Calculations on Cs2KTiBr6 in Immm with HSE06 yield a computed band gap of 2.52 eV.